Computed values

Crystal, Space group, Functional, Electron-phonon resistivity at room temperature along the direction of highest conductivity [μΩ-cm]
Mn3Co4Ga, "P4/mmm, no. 123", DFT-PBEsol, 30.45